DFT results

Rb₂HfO₂(OH)₂ (#12) by DFT-r2SCAN => mean electron mass 0.47 electron masses
Rb6ZnS4 (P63mc) by r2SCAN+rVV10 => mean electron mass 0.43 electron masses
As₂OSe₂ (#12) by HSE06+D3(BJ) => mean electron mass 0.36 electron masses
BaCuScTeS2 (Cmcm) by r2SCAN+rVV10 => mean electron mass 0.83 electron masses
SnGe4Si (Cm) by DFT-r2SCAN (remark: doubtful) => mean electron mass 0.13 electron masses
ordered RbI₀.₂₅Cl₀.₇₅ (#139) by r2SCAN+rVV10 => mean electron mass 0.41 electron masses
GaSiAsTe (#156) by r2SCAN+rVV10 => mean electron mass 0.25 electron masses
C₆H₉N₃S₂ (#4), -3% (001) biaxial strain by rVV10 (remark: doubtful) => mean electron mass 2.22 electron masses
Sr₆SnO₈ (#225) by DFT-r2SCAN => mean electron mass 0.41 electron masses
CoTcCl6 (C2/m) by r2SCAN+U+rVV10 => mean electron mass 33.00 electron masses
MgBeTe₂ (#31) by r2SCAN+rVV10 => mean electron mass 0.38 electron masses
CdIn₄As₄Se (#160) by r2SCAN+rVV10 => mean electron mass 0.03 electron masses